G0W0 from r2SCAN run on chalcopyrite ZnGeP2 (I-42d), start: r²SCAN finished: smallest direct energy gap from single-shot GW with r²SCAN orbitals and eigenvalues = 2.08 eV, lowest direct bandgap relative to the fundamental bandgap (one-shot GW from r2SCAN) = 0.08 eV; vs experiment: smallest direct gap 2.37 eV (chalcopyrite, 298 K)
G0W0 from r2SCAN run on InAsF6 (No. 148), start: r²SCAN finished: smallest direct energy gap from single-shot GW with r²SCAN orbitals and eigenvalues = 7.39 eV, lowest direct bandgap relative to the fundamental bandgap (one-shot GW from r2SCAN) = 0.15 eV
G0W0 from r2SCAN run on Ba4Bi2O9 (No. 194) finished: smallest direct energy gap from single-shot GW with r²SCAN orbitals and eigenvalues = 3.93 eV, lowest direct bandgap relative to the fundamental bandgap (one-shot GW from r2SCAN) = 0.02 eV